Computed values

Q: What does self-consistent phonons (a learned potential corrected by r²SCAN, on DFT's structure as the potential relaxed it when warm) give for CaPaF$_{6}$ (Fm$\bar{3}$m, cubic)?
A: The dynamical stabilization temperature (SCPH, r2SCAN-corrected potential) is 0.0 K, the anharmonicity measure σ^A at room temperature without zero-point motion (SCPH, r2SCAN-corrected potential) is 0.30, the lowest cell-doubling ω$_{static}$ (SCPH, 300 K, r2SCAN-corrected MLP) is 30 1/cm, the static frequency of the lowest-lying zone-centre optic mode at room temperature by SCPH with an interatomic potential corrected to the r2SCAN level is 33 1/cm, the lowest static phonon frequency in the supercell at room temperature (SCPH, r2SCAN-corrected potential) is 22 1/cm and the lattice vibrational entropy at room temperature (SCPH, ML force field corrected to r2SCAN) is 253.6 J/(mol K).

Q: What does PBEsol give for CaCN$_{2}$ (C2/m, monoclinic)?
A: The mean coefficient of linear thermal expansion at room temperature is 9.350 ppm/K, the Grüneisen constant γ at room temperature is 0.981, the heat capacity at room temperature under constant pressure is 68.96 J/(mol K) and the entropy at 298.15 K is 70.92 J/(mol K).
As measured, CaCN2 (F5_1, R-3m) has a heat capacity of 83.2 J/(mol K) (298 K) and a standard entropy of 81.6 J/(mol K) (298 K).

Q: What does r2SCAN give for BaNiHfS3 (P21/m)?
A: The energy above the convex hull is 81 meV per atom, the atomization energy per atom is 5.35 eV/atom, the D(E$_{F}$) is 0.14 per eV per atom, the unenhanced Sommerfeld coefficient γ is 1.98 mJ/(mol K²), the density ρ is 6.09 g/cm³ and the formation energy with SOC is -1.700 eV/atom.

Task: estimate the PET-OMAD-S (machine-learned potential) result for ScSn$_{2}$TaO$_{6}$ (Amm2, orthorhombic).
Answer: lowest optical phonon frequency at Γ (imaginary shown as negative) 62.66 1/cm, mean coefficient of linear thermal expansion at room temperature 3.691 ppm/K, Grüneisen constant γ at room temperature 0.486, heat capacity at room temperature under constant pressure 204.2 J/(mol K) and entropy at 298.15 K 245.6 J/(mol K)

Q: What does r2SCAN give for Hf$_{6}$FeAl$_{2}$ (P$\bar{6}$2m, hexagonal)?
A: The energy above the convex hull is 13 meV per atom, the atomization energy per atom is 5.82 eV/atom, the D(E$_{F}$) is 0.88 per eV per atom, the unenhanced Sommerfeld coefficient γ is 18.81 mJ/(mol K²), the density ρ is 11.18 g/cm³ and the formation energy with SOC is -0.268 eV/atom.

Q: What does PBEsol+DMFT give for a free-standing 2D crystal of TaMoS$_{4}$ (Pmma, orthorhombic) (1 layer)?
A: The Sommerfeld coefficient γ is 5.796 mJ/(mol K²).

Task: estimate the r²SCAN+U result for CoAl$_{3}$O$_{6}$ (R3, rhombohedral).
Answer: lattice vibrational entropy at 50 K 1 J/(mol K), lattice vibrational entropy at 100 K 10 J/(mol K), lattice vibrational entropy at 200 K 52 J/(mol K), lattice vibrational entropy at 298 K 105 J/(mol K), lattice vibrational entropy at 600 K 240 J/(mol K) and lattice vibrational entropy at 1000 K 358 J/(mol K)

Task: estimate the PBEsol+DMFT result for Co$_{5}$Pt$_{6}$Ni (Immm, orthorhombic).
Answer: Sommerfeld coefficient γ 204.0 mJ/(mol K²)

Q: What does r2SCAN give for V7As4 (C2/m)?
A: The energy above the convex hull is 55 meV per atom, the atomization energy per atom is 4.55 eV/atom, the D(E$_{F}$) is 0.65 per eV per atom, the unenhanced Sommerfeld coefficient γ is 16.7 mJ/(mol K²) and the density ρ is 6.89 g/cm³.

Q: What does PBEsol+DMFT give for Co$_{3}$Al$_{5}$ (Cmmm, orthorhombic)?
A: The Sommerfeld coefficient γ is 15.168 mJ/(mol K²).

Task: estimate the PBEsol+DMFT result for MoIr (P4/mmm, tetragonal).
Answer: Sommerfeld coefficient γ 2.596 mJ/(mol K²)

Task: estimate the r2SCAN result for ScMn$_{2}$ (Cmcm, orthorhombic).
Answer: energy above the convex hull 7 meV per atom, atomization energy per atom 3.63 eV/atom, D(E$_{F}$) 0.76 per eV per atom, unenhanced Sommerfeld coefficient γ 5.37 mJ/(mol K²) and density ρ 5.12 g/cm³